DFT results

- CsAgSe<sub>4</sub> (P2<sub>1</sub>2<sub>1</sub>2<sub>1</sub>), neutral selenium vacancy (next to 1 Ag and 1 Se), 24-atom cell, from the pure elements: hybrid DFT (HSE06) (remark: doubtful: it includes the strain energy of another functional's geometry) defect formation energy 0.47 eV
- TaRuCoGa (F-43m), neutral ruthenium vacancy, 32-atom cell, from the pure elements: DFT (PBEsol) defect formation energy 1.09 eV